DFT results

Task: estimate the r2SCAN+rVV10 with HSE06 band edges result for a Mg monovacancy in ordered Mg0.25Cd0.5Zn0.25Te (I-4) (under the most favorable growth conditions for the defect) (remark: further charges may be stable).
Answer: formation energy with Fermi level at valence band top (charge 0) 1.94 eV, formation energy with Fermi level at valence band top (charge -1) 2.37 eV and formation energy with Fermi level at valence band top (charge -2) 3.18 eV

Q: What does r2SCAN+rVV10 with HSE06 band edges give for interstitial Mg in Mg2BrCl3 (R-3m) (in the growth that favours it most) (remark: further charges may be stable)?
A: The formation energy with Fermi level at valence band top (charge +2) is -6.75 eV, the formation energy with Fermi level at valence band top (charge +1) is -1.72 eV and the formation energy with Fermi level at valence band top (charge 0) is 4.04 eV.

Q: What does r2SCAN with HSE06 band edges give for a F substitutional on S in stannite Cu2ZnGeS4 (under the most favorable growth conditions for the defect)?
A: The formation energy with Fermi level at valence band top (charge +1) is 0.76 eV, the formation energy with Fermi level at valence band top (charge -1) is 2.46 eV, the formation energy with Fermi level at valence band top (charge -2) is 4.57 eV and the formation energy with Fermi level at valence band top (charge -3) is 6.73 eV.

Q: What does r2SCAN with HSE06 band edges give for a C substitutional on O in barium titanium oxide (BaTi4O9) (Pmmn) (2b position, fractional coordinates 0.25, 0.75, 0.16, optimal growth conditions for forming the defect) (remark: further charges may be stable)?
A: The formation energy with Fermi level at valence band top (charge +4) is -8.50 eV, the formation energy with Fermi level at valence band top (charge +3) is -5.03 eV, the formation energy with Fermi level at valence band top (charge +2) is -1.85 eV, the formation energy with Fermi level at valence band top (charge 0) is 4.50 eV and the formation energy with Fermi level at valence band top (charge -1) is 7.68 eV.

Task: estimate the r2SCAN with HSE06 band edges result for an As substitutional on Ge in aluminum germanide (Al6Ge5) (R-3c) (Wyckoff position 12c at (0, 0, 0.14), growth conditions giving the defect its lowest formation energy).
Answer: formation energy with Fermi level at valence band top (charge +1) 0.29 eV and formation energy with Fermi level at valence band top (charge 0) 1.11 eV

Q: What does r2SCAN+rVV10 with HSE06 band edges give for a Nd substitutional on Ca in strontium calcium phosphide (SrCa2P2) (P-3m1) (under the most favorable growth conditions for the defect) (remark: further charges may be stable)?
A: The formation energy with Fermi level at valence band top (charge +1) is -1.13 eV and the formation energy with Fermi level at valence band top (charge -1) is 3.59 eV.

Task: estimate the r2SCAN+rVV10 with HSE06 band edges result for a Sn substitutional on In in ordered AgIn0.5Al0.5Se2 (I-4) (under the most favorable growth conditions for the defect).
Answer: formation energy with Fermi level at valence band top (charge +1) -0.41 eV, formation energy with Fermi level at valence band top (charge 0) 0.88 eV and formation energy with Fermi level at valence band top (charge -1) 2.38 eV

Task: estimate the r2SCAN with HSE06 band edges result for N on O's site in Y4Si2O7S3 (I41/amd) (site 8e at 0 0.25 0.15, in the growth that favours it most) (remark: further charges may be stable).
Answer: formation energy with Fermi level at valence band top (charge 0) 1.26 eV and formation energy with Fermi level at valence band top (charge -1) 2.17 eV